According to RPBE against the same mixture relaxed again, Ti2Fe4SnSi in P4/mmm (compare: mixture) has an energy in RPBE above the mixture of its competing phases of 21 meV per atom.
At the RPBE against the same mixture relaxed again level, BaAu5 in P6/mmm (compare: mixture) shows an energy in RPBE above the mixture of its competing phases of -36 meV per atom.